Calculated properties

| Compound | Symmetry | Method | Remark | Result |
|---|---|---|---|---|
| FeCuN | P4/nmm | PBEsol | another spin order may be lower | total spin moment per formula unit 2.00 μB |
| Pb7MgTi12O32 | Cm | HSE06+D3 | - | magnetic moment 0.00 μB per formula unit |
| Ti₂Ru₂PtTe | #119 | r2SCAN | - | magnetic moment 0.00 μB/formula unit |
| Sr2NiUO6 | P21/c | r2SCAN | - | total spin moment per formula unit 0.00 μB |
| MnPt₃Ni₁₂ | #123 | r2SCAN+rVV10 | another spin order may be lower | magnetic moment per formula unit 14.11 μB |
| Ba₂MoN₂ | #59 | r2SCAN | - | net magnetic moment 0.00 μB per formula unit |
| BeIn₆As₄Se₄ | #111 | r2SCAN+rVV10 | - | total spin moment per formula unit 0.00 μB |
| CsFe₂As₂ | #139 | PBEsol | - | total magnetic moment per formula unit 0.00 μB |
| Ag₂InAlO₄ | #15 | r2SCAN | - | total spin moment 0.00 μB/formula unit |
| HoPd2Ge2 | I4/mmm | r2SCAN | 4f moments left out | total magnetic moment per formula unit 0.00 μB |
| FeOBr | #59 | r2SCAN+U+rVV10 | - | M_tot 0.00 μB per formula unit |
| MnSe | #194 | HSE06 | not the ground state | total spin moment per formula unit 4.92 μB |
| Na₅GeAs₃ | #14 | r2SCAN | - | total magnetic moment per formula unit 0.00 μB |
| HfCu₂Si₂ | #139 | r2SCAN | - | net moment 0.00 μB/formula unit |
| Ti₂MnNiSi₂ | #31 | r2SCAN+rVV10 | - | total spin moment 0.00 μB per formula unit |
| Pd₂HgAl | #123 | r2SCAN | - | magnetic moment 0.00 μB/formula unit |
| MnPd3Zn4 | P4/mmm | LDA | other calculations of this phase find no net moment | magnetic moment 2.67 μB/formula unit |
| Ce₂O₃ | #164 | revPBE | - | total magnetic moment 2.0 μB/formula unit |
| BaP₃ | #12 | r2SCAN+rVV10 | - | total spin moment per formula unit 0.00 μB |
| Lu₆RuO₁₂ | #148 | r2SCAN | - | total magnetic moment per formula unit 2.00 μB |
| K2Co3AcF12 | R-3 | r2SCAN+U | - | net moment per formula unit 10.00 μB |
| La2CoVO6 | P21/c | PBE+U | - | magnetic moment 4.0 μB/formula unit |
| Nb₂MoO₆ | #33 | HSE06 | - | total spin moment 0.00 μB per formula unit |
| Li₂RuSi | #129 | r2SCAN | - | net moment 0.00 μB/formula unit |